| Compound | Space group | Method | Remark | Result |
|---|---|---|---|---|
| ScSiTe<sub>3</sub> | R-3, No. 148 | r2SCAN+rVV10 | - | total spin moment 0.00 μB/formula unit |
| NiRb<sub>3</sub>O<sub>3</sub> | P4<sub>2</sub>nm, No. 102 | DFT (r2SCAN) | - | magnetic moment 3.00 μB per formula unit |
| BaHf(BO3)2 | C2/c | DFT-PBE | - | magnetic moment 0.00 μB/formula unit |
| L12 PdNi<sub>3</sub> | - | WC | - | total moment μ<sub>tot</sub> 2.33 μB per formula unit |
| BaCo4N2 | P1 | DFT (r2SCAN) | the magnetic order is undecided | net magnetic moment 6.85 μB/formula unit |
| Mg2Ru5Sn3 | P63/mmc | DFT (r2SCAN) | - | net magnetic moment 0.00 μB/formula unit |
| W5Co | Cmmm | DFT (LDA) | another spin order may be lower | magnetic moment 1.34 μB/formula unit |
| FeNi2Si3 | Pnma | DFT (r2SCAN) | - | total magnetic moment per formula unit 0.00 Bohr magnetons |
| calcium hafnium oxide | R3c, No. 161 | DFT (r2SCAN) | - | magnetic moment 0.00 μB/formula unit |
| K2Co2Cl7 | P21 | r2SCAN+U+rVV10 | - | magnetic moment per formula unit 0.00 μB |
| Sn<sub>2</sub>Cu<sub>3</sub>NiCo<sub>2</sub> | Pm, No. 6 | SOGGA11 | another spin order may be lower | total magnetic moment per formula unit 1.52 Bohr magnetons |
| CoCu | P4/nmm | DFT-PBEsol | another spin order may be lower | magnetic moment 1.45 μB/formula unit |
| filled skutterudite SnCo<sub>4</sub>Sb<sub>12</sub> | - | DFT (r2SCAN) | - | total magnetic moment per formula unit 0.00 μB |
| CoMn<sub>2</sub>Cr | P4/mmm, No. 123 | DFT (r2SCAN) | - | magnetic moment per formula unit 5.01 μB |
| Cu3Ta2O8 | P-1 | r2SCAN+U | - | net moment 0.00 μB/formula unit |
| WZr<sub>2</sub>O<sub>6</sub>F<sub>2</sub> | Cmm2, No. 35 | r2SCAN+rVV10 | - | total spin moment 0.00 μB/formula unit |
| V<sub>2</sub>RhScO<sub>8</sub> | C2/m, No. 12 | r2SCAN+U | - | total magnetic moment 0.00 μB per formula unit |
| BiIrSb | P2<sub>1</sub>/c, No. 14 | r2SCAN+rVV10 | - | magnetic moment 0.00 μB per formula unit |
| PdMgAs | Pnma, No. 62 | DFT-PBE | - | total magnetic moment per formula unit 0.00 μB |
| NaCoMn2O6 | P1 | r2SCAN+U | - | net moment per formula unit 6.0 μB |
| ThCa<sub>2</sub>N<sub>4</sub> | C2/m, No. 12 | DFT-PBEsol | - | total magnetic moment 0.00 μB/formula unit |
| Zn<sub>3</sub>SbTe<sub>2</sub> | Cmc2<sub>1</sub>, No. 36 | DFT (r2SCAN) | - | total magnetic moment per formula unit 0.00 Bohr magnetons |
| Ga<sub>7</sub>ZnCa<sub>2</sub> | C2, No. 5 | DFT (r2SCAN) | - | total spin moment per formula unit 0.00 μB |
| Co<sub>2</sub>Ir<sub>2</sub>Ru<sub>3</sub> | R-3m, No. 166 | rMS-RPBEl | another spin order may be lower | net magnetic moment 3.72 μB/formula unit |
| Li2MgC3 | P-4n2 | r2SCAN+rVV10 | - | magnetic moment 0.00 μB/formula unit |
| TlYTe2 | P63/mmc | r2SCAN+rVV10 | - | total magnetic moment per formula unit 0.00 μB |
| β-platinic oxide | - | DFT (r2SCAN) | - | total magnetic moment per formula unit 0.00 Bohr magnetons |
| Al<sub>9</sub>Ir<sub>2</sub> | P2<sub>1</sub>/c, No. 14 | DFT (r2SCAN) | - | total magnetic moment 0.00 μB per formula unit |
| lithium indium disulfide | Cm, No. 8 | r2SCANh | - | net moment 0.00 μB/formula unit |
| W<sub>16</sub>Zr<sub>7</sub>PdO<sub>64</sub> | R3, No. 146 | DFT (r2SCAN) | - | net magnetic moment 0.00 μB/formula unit |
| Ta<sub>2</sub>Ce<sub>3</sub>N<sub>6</sub> | I4/mmm, No. 139 | DFT (r2SCAN) | - | magnetic moment per formula unit 3.11 μB |
| Cr3N | C2221 | DFT (r2SCAN) | - | net moment 0.00 μB/formula unit |